Computed values

[r²SCAN] Ca5In3 [P-62m]: unscreened intraband plasma energy = 3.04 eV, minimum principal-axis bare plasma energy ħω_p,min = 1.67 eV, lowest-energy plasmon = 10.66 eV, −Re(ε)/Im(ε) at a wavelength of 633 nm = 0.67, solar energy absorption of an opaque layer = 40 %, T_vis of a 10 nm film = 44 %
[r²SCAN] orthorhombic LaGa2Al [Ama2, orthorhombic]: L* (CIELAB colour) = 83, colour parameter a* = 2, CIELAB b* = 3, C*_ab = 4
[Ziman's formula (on r2SCAN's electron-phonon coupling, with PBEsol's spin-orbit correction)] LiThRh2 [P4/mmm], spin-orbit: if heavy: phonon-limited TCR at room temperature (r2SCAN, including any SOC correction) = 0.349 % per K
[r2SCAN+rVV10] triclinic Nb2OTe4Cl10 [P-1, triclinic]: K_0 = 19 GPa
[r²SCAN] orthorhombic Ni2SnAs [Pmmn, orthorhombic]: average Bader charge of Ni = -0.12 e, average Bader charge of Sn = 0.45 e, average Bader charge of As = -0.21 e
[r2SCAN+rVV10] SrZn2As2 (10-11) (P-3m1)/Ca2SiO4 (100) (Pnma) interface: W_sep = 0.79 J/m2, shortest interatomic distance across the interface = 2.10 angstrom, interface dipole barrier = 1.97 eV
[r²SCAN] Cu3AuS2 [R-3m]: V_zz at the Cu nucleus = -10.8 ×10²¹ V/m², Cu quadrupolar asymmetry parameter η_Q = 0.17, unsigned quadrupole coupling constant (QCC) of Cu = 57.6 MHz, Cu NQR frequency ν_NQR (highest line) = 28.9 MHz, V_zz at the S nucleus = 4.89 ×10²¹ V/m², S quadrupolar asymmetry parameter η_Q = 0.00
[r²SCAN] Na6CoS4 [P63mc], at 300 K: lattice thermal conductivity along the a axis = 1.6 W/m·K, lattice thermal conductivity κ_l in the b direction = 1.6 W/m·K, κ_lat (c axis) = 1.8 W/m·K
[MACE-MPA-0 (machine-learned potential)] Z phase (TaCrN): minimum optical phonon frequency ω_min at the Γ point (imaginary modes negative) = 74.69 cm^-1
[LDA] hexagonal Fe3As [P6_3/mmc, hexagonal]: density of states within about 0.2 eV of the Fermi energy = 1.167 states/eV per atom, spin polarization around the Fermi energy = -18.68 %, maximum spin magnetic moment on a single atom = 1.804 Bohr magnetons
[r²SCAN] Sr3VPO8 [R-3m, rhombohedral], random substitutional alloy: heat of formation = -3.14 eV per atom
[r²SCAN] tetragonal HfPt6Zn [P4/mmm, tetragonal]: second-order elastic constant C11 = 335 GPa, second-order elastic constant C12 = 190 GPa, second-order elastic constant C13 = 198 GPa, second-order elastic constant C33 = 329 GPa, second-order elastic constant C44 = 114 GPa, second-order elastic constant C66 = 108 GPa
[r2SCAN+rVV10] Fm-3m ErSb(100) on P-4m2 InGaP2(100) [zincblende (110)]: shortest interatomic distance across the interface = 2.58 angstrom, interface dipole barrier = -0.53 eV
[HSE06] monoclinic BaSr2Pb3S6 [C2/m, monoclinic]: computed electronic band gap = 2.48 eV
[HSE06] triclinic Ag4TeSe5 [P-1, triclinic]: computed smallest direct gap = 1.10 eV
[r2SCAN with HSE06 band edges] antiperovskite Mg3BiN, Vac_{Bi} center, in the growth that favours it most: ΔE_f(q = +3) with the Fermi energy at the VBM = 0.13 eV, ΔE_f(q = +2) with the Fermi energy at the VBM = 0.16 eV, ΔE_f(q = +1) with the Fermi energy at the VBM = 0.59 eV, ΔE_f(q = 0) with the Fermi energy at the VBM = 1.85 eV